compound  symmetry  case  functional  remark  result
copper gold gallium telluride CuAuGa2Te4  I-4  -  r²SCAN+rVV10  -  number of 3d electrons per copper atom in filled states 9.8; mean energy of the filled copper 3d states measured from the valence band edge -2.43 eV; number of 5d electrons per gold atom in filled states 9.8; mean energy of the filled gold 5d states measured from the valence band edge -4.06 eV; number of 4s electrons per gallium atom in filled states 1.2; mean energy of the filled gallium 4s states measured from the valence band edge -7.50 eV
MgS  F-43m  -  GGA-PBEsol  -  energy relative to the P3m1 phase 2.31 meV/atom
MnP-type PtGe  -  -  r²SCAN  -  spectral width of the hyperbolic region 0.00 eV; C*_ab 3; CIELAB lightness 77; redness (a*) -2; CIE 1976 colour parameter b* -3; minimum plasma frequency over polarization directions 4.21 eV
Ca3In2P4  Pnnm  (010) surface, ending in Ca over P, from the bulk band edges  HSE  -  valence band maximum below the vacuum level 3.38 eV
C22H22MnN8O6S2  P-1  -  r²SCAN+rVV10  -  elastic tensor component C11 17.9 GPa; elastic tensor component C12 7.1 GPa; elastic tensor component C13 10.2 GPa; elastic tensor component C22 29.7 GPa; elastic tensor component C23 13.7 GPa; elastic tensor component C33 29.6 GPa
Ag3NSeO3  R3c  -  HSE  -  theoretical E_g^dir 2.01 eV; theoretical band gap including spin-orbit coupling 1.84 eV
Ni7Ir3Si4  C2/m  -  r²SCAN  -  number of 3d electrons per nickel atom in filled states 8.9; band center ε_3d − E_F of occupied Ni states -2.27 eV; number of 5d electrons per iridium atom in filled states 8.1; band center ε_5d − E_F of occupied Ir states -3.51 eV; number of 3p electrons per silicon atom in filled states 3.0; band center ε_3p − E_F of occupied Si states -5.21 eV
BaLaAuTeSe2  Cmcm  Sr_Au, at the defect's most favorable μ limit  r²SCAN+rVV10 with HSE06 band edges  -  formation energy (charge +1, Fermi level at VBM) 2.40 eV; formation energy (charge 0, Fermi level at VBM) 4.13 eV
calcium iridium copper nitride Ca2IrCuN  P4/mmm  -  r²SCAN  -  reflectivity at 450 nm 55 %; reflectivity at 550 nm 51 %; reflectivity at 633 nm 54 %; reflectivity at 650 nm 55 %
apatite-type Ba5Mn3O12F  -  (10-11)-oriented surface, a half layer of O termination above Ba, a half layer of O and O  r²SCAN+U  -  energy of filled surface states above the top of the valence band 0.24 eV; average surface stress (f_xx + f_yy)/2 (positive in tension) 0.2 N/m
uranium palladium arsenide UPdAs2  P4/nmm  -  GGA-PBEsol  -  majority-spin plasma energy 1.3 eV; majority-spin DOS at E_F 1.11 per eV per atom; electron-phonon coupling strength in the majority-spin channel 0.22; spin-resolved λ_tr for the majority channel 0.24; ħω_p (minority spin) 2.5 eV; minority-spin density of states at the Fermi level 0.20 per eV per atom
C10H13NO  P21  -  r²SCAN+rVV10  -  energy above hull (E_hull) 112 meV/atom; cohesive energy (E_coh) 4.78 eV per atom; volumetric mass density 1.22 g/cm^3
C10H10N4O6  Fdd2  -  r²SCAN+rVV10 shifted to the HSE06 gap  -  static index of refraction (electronic only) 1.76; electronic dielectric constant 3.10; optical constant n at 589 nm 1.80; Δn(λ → ∞) 0.411; optical anisotropy Δn (589 nm) 0.455; reciprocal dispersive power 24
Sr-Ga-Sn compound Sr2GaSn  P21/m  -  r²SCAN  -  real part of the dielectric function at 633 nm 7.2; Im(ε) at 633 nm 18
α-B6O  -  -  r²SCAN  -  electronic dielectric constant 5.59; ε_ionic 0.67; refractive index 2.36; birefringence 0.143; R (below E_g) 0.164; electronic polarizability α_e 7.38 Å³ per formula unit
amorphous Ge26Te39Se35  -  -  r²SCAN+rVV10  a learned potential made the glass  average Ge Born effective charge Z* 2.39 e; average Se Born effective charge Z* -1.41 e; average Te Born effective charge Z* -0.30 e